Simulation summary

Compound; Method; Remark; Result
MoSi2(110)/WSe2 monolayer contact; r²SCAN+rVV10 with HSE06 band edges; this method failed a lab check: a barrier's change between two contacts, against spectra; "electron barrier 0.568 eV; hole barrier 1.18 eV"
Pt(111) on top of YOF(0001); r²SCAN+rVV10 with HSE06 band edges; -; electron barrier 4.33 eV
K2S3(110) [Cmc2_1] contacted by NbAs2(001) [C2/m]; r²SCAN+rVV10 with HSE06 band edges; this method failed a lab check: a barrier's change between two metals on one substrate; "electron barrier 1.70 eV; hole barrier 0.67 eV"
Co(0001) on top of LiF(110); r²SCAN+rVV10 with HSE06 band edges; -; electron barrier 6.04 eV